First-principles data

LaAu2Bi (P63/mmc) by r²SCAN+rVV10 => electron occupation of the 5d subshell per lanthanum atom 2.2, band center ε_5d − EF of occupied La states -2.76 eV, electron occupation of the 4f subshell per lanthanum atom 0.2, band center ε_4f − EF of occupied La states -2.41 eV, electron occupation of the 5d subshell per gold atom 9.6, band center ε_5d − EF of occupied Au states -4.63 eV
Ag₆Au₅Sn (Immm, no. 71) by r2SCAN => DOS at EF 0.26 per eV per atom
Ba2ZnBiAs (P21/m) by HSE06+SOC => relaxation-time-normalized electrical conductivity of the undoped crystal along its most conductive axis at 300 K 6.7e-05 ×10¹⁸ per Ω m s, relaxation-time-normalized electrical conductivity of the undoped crystal along its most conductive axis at 600 K 0.054 ×10¹⁸ per Ω m s, relaxation-time-normalized electrical conductivity of the undoped crystal along its most conductive axis at 900 K 0.63 ×10¹⁸ per Ω m s, undoped electrical conductivity over relaxation time along the second principal axis at 300 K 1.7e-05 ×10¹⁸ per Ω m s, undoped electrical conductivity over relaxation time along the second principal axis at 600 K 0.013 ×10¹⁸ per Ω m s, undoped electrical conductivity over relaxation time along the second principal axis at 900 K 0.15 ×10¹⁸ per Ω m s
SbInPAs (R3m, no. 160) by HSEsol (remark: doubtful: the cells may differ in a second way, such as a distortion that only some of them made, so their differences needn't come from the stated change) => electronic DOS in a window of about ±0.2 eV centered on the Fermi energy 0.077 states/eV per atom
NiPdPtCu (P4mm) by r2SCAN => formation energy -0.1 eV/atom
Zr3Ag2Zn4 (P-3m1) by r2SCAN => absorption cross section per particle volume (C_abs/V) for a small sphere immersed in water, 400 to 700 nm 14 μm²/μm³, absorption cross section per particle volume (C_abs/V) for a small sphere immersed in water, 700 to 1350 nm 4.7 μm²/μm³
Nb2RuGa3 (P63/mmc) by r2SCAN => mean Nb Bader volume 15.8 Å³, mean Ru Bader volume 18.5 Å³, mean Ga Bader volume 13.8 Å³
BeZnTe₂ (I-42d, no. 122) by PET-MAD-S 1.6 (machine-learned potential) => Voigt–Reuss–Hill shear modulus 30.79 GPa, E_Hill 76.69 GPa, elastic modulus C11 78.01 GPa, elastic modulus C12 37.24 GPa, elastic modulus C13 36.28 GPa, elastic modulus C33 76.34 GPa